1. ordered CuSe0.5S0.5 (I-42d): DFT-r2SCAN plasma frequency 4.96 eV, rms electron group velocity at EF 4.65 ×10⁵ m/s, ρλ 10.2 ×10⁻¹⁶ Ω m², minimum plasma frequency 4.78 eV, plasma frequency along the direction where it is highest 5.29 eV, resistivity scaling figure of merit ρλ for the best axis 9.43 ×10⁻¹⁶ Ω m²
2. TaCo2Rh (P4/mmm): DFT-r2SCAN Ta spin moment magnitude (with SOC) 0.29 μB, Co spin moment magnitude (with SOC) 1.23 μB, net spin magnetisation including spin-orbit coupling 1.82 μB per formula unit
3. Ca2(O2)Br3 (C2/m): r2SCAN+rVV10 rms displacement of Br along the a axis at 298 K 0.131 Å, RMS atomic displacement (Br, b axis, 298 K) 0.130 Å, u_rms of Br along c at 298 K 0.139 Å
4. Tl2VCl6 (Fm-3m): DFT-r2SCAN magnetic moment 0.11 μB/atom
5. orthorhombic LaGaO3 (Pnma), on the r2SCAN structure: DD-r2SCANH with spin-orbit coupling calculated minimum direct band gap 6.45 eV [measured: band gap = 4.4 eV (orthorhombic perovskite)]
6. ZrAgZn (C2/m): DFT-r2SCAN density of electronic states at εF 0.58 per eV per atom
7. LaRuGa2 (Pnma): DFT-r2SCAN orbital-resolved DOS at EF for La 5d (eV⁻¹ per La atom) 0.21, orbital-resolved DOS at EF for La 4f (eV⁻¹ per La atom) 0.046, orbital-resolved DOS at EF for Ru 4d (eV⁻¹ per Ru atom) 0.28, orbital-resolved DOS at EF for Ga 4s (eV⁻¹ per Ga atom) 0.008, orbital-resolved DOS at EF for Ga 4p (eV⁻¹ per Ga atom) 0.13
8. VBSe3 (R-3), T = 600 K: r2SCAN+rVV10 (remark: metallic, and in good metals electrons carry most of the heat; the lattice part leaves out scattering by electrons, so may be too high) lattice thermal conductivity 3.2 W/m-K, isotopically pure κph 3.3 W/m-K, κph with boundary scattering for 100 nm grains 2.6 W/m-K, phonon thermal diffusivity Dph 1.5 mm²/s, isochoric heat capacity per unit volume 2.12 MJ/(m³ K), mode-heat-capacity-weighted average anharmonic linewidth as a percentage of frequency 2.7
9. Cr3Fe3Ga2B (P-62m), double counting: fixed, bands: r2scan, kelvin: 600: r2SCAN+DMFT at 600 K with a fixed double counting, paramagnetic band gap of the paramagnetic state from DMFT 0.0 eV, long-time μ_loc (DMFT) 1.67 μB, instantaneous on-site magnetic moment m_inst (DMFT) 2.6 μB
10. Cr4InAlC2(11-20) (P-6m2), 4.3 Å thick film: DFT (LDA) vacuum work function 4.15 eV
11. cubic LaCd (100) on cubic BaZrO3 (100): r2SCAN+rVV10 (remark: this method failed a lab check: work of separation) interfacial work of separation 1.99 J/m2
12. SbOF (P212121): r2SCAN+D4 G-modulus 13 GPa, E-modulus 31 GPa
13. NiRh2Pt6 (C2/m): DFT-r2SCAN elastic modulus c11 365 GPa, elastic modulus c12 205 GPa, elastic modulus c13 166 GPa, elastic modulus c22 345 GPa, elastic modulus c23 201 GPa, elastic modulus c33 381 GPa
14. Ni2GaAlS5 (Pmma): r2SCAN+rVV10 mass density 3.82 g/cm³, ΔE vs. competing phases 8 meV atom⁻¹, cohesive energy of the solid 4.36 eV atom⁻¹
15. LaAuSi2 (Cmcm): DFT-r2SCAN density of electronic states at εF 0.31 per eV per atom
16. half-Heusler LaPdBi, vacancy on the Pd sublattice, in the growth regime where the defect forms most readily: r2SCAN+rVV10 with HSE06 band edges formation energy with the Fermi level at midgap 0.23 eV